Calculated properties

ZnSe in P63mc by MACE-MPA-0 (machine-learned potential) → unit cell volume 475.1 Å³, number of formula units Z 10